Calculated properties

Formula & Space group & Case & Functional & Remark & Result \\
\hline
FeRh$_{4}$ZnIn$_{2}$ & P4/mmm & - & r²SCAN & - & μ_Fe 3.48 Bohr magnetons; μ_Rh 0.33 Bohr magnetons \\
Ba$_{3}$WO$_{6}$ (tribarium tungstate) & Fm$\bar{3}$m & - & HSE & - & calculated minimum direct band gap 4.15 eV; calculated band-gap energy (incl. SOC) 4.10 eV \\
ordered Fr$_{2}$Se$_{0.5}$S$_{2.5}$ & Cm & - & TM & - & formation enthalpy -0.9 eV per atom \\
SnNb$_{2}$O$_{5}$F & Pmm2 & - & r²SCAN & - & rms group velocity of electrons at the Fermi energy 4.24 10⁵ m/s \\
Zr$_{3}$MoSe$_{2}$Te$_{6}$ & P2/m & - & r2SCAN+rVV10 & - & formation enthalpy -0.9 eV per atom \\
La$_{6}$BiAs$_{3}$P$_{2}$ & C2/m & - & r2SCAN+rVV10 & - & DOS at E$_{F}$ 0.050 per eV per atom \\
MnCoGe & P$\bar{6}$2m & - & r²SCAN & - & ε$_{2}$^inter(0.5 eV) 49; ε$_{2}$^inter(0.75 eV) 41; ε$_{2}$^inter(1 eV) 26; ε$_{2}$^inter(1.25 eV) 19; ε$_{2}$^inter(1.5 eV) 19; ε$_{2}$^inter(2 eV) 25 \\
Na$_{3}$Pt$_{10}$Si$_{5}$ & R32 & - & r²SCAN & metallic, and in good metals electrons carry most of the heat & ratio of bulk modulus to shear modulus 4.32; longitudinal wave speed c$_{L}$ 4.03 km/s; shear wave velocity 1.70 km/s; average elastic wave velocity v$_{m}$ 1.92 km/s; θ$_{D}$ 222 K; κ$_{min}$ 0.63 W m⁻¹ K⁻¹ \\
FeSi2 & Cmce & B on Si's site, site 16g at 0.13 0.04 0.73 & r2SCAN with HSE06 band edges & further charges may be stable & 300 K emission peak width (FWHM) for capture of a CBM electron by the 0 charge state 0.28 eV \\
Mg$_{4}$TiPd$_{5}$ & P4/mmm & - & r²SCAN & - & plasma frequency ω$_{p}$ 4.85 eV; rms electron group velocity at E$_{F}$ 5.90 ×10⁵ m/s; ρλ 13.9 ×10⁻¹⁶ Ω m²; lowest plasma frequency ω$_{p}$ 4.30 eV; highest plasma frequency ω$_{p}$ in any direction 5.80 eV; product of bulk resistivity and mean free path (ρ$_{0λ}$) along the optimal axis 11.6 ×10⁻¹⁶ Ω m² \\
Al4SnO7 & Pmn21 & interstitial O & r2SCAN with HSE06 band edges & - & no-phonon line energy for hole trapping by the defect in charge state -1 2.70 eV; Franck–Condon shift for hole capture at charge -1 2.42 eV \\
CoIr$_{4}$Ga$_{5}$ & P4/mmm & - & r²SCAN & - & nearest-neighbour Co–Ga distance 2.50 Å; nearest-neighbour Ir–Ga distance 2.60 Å \\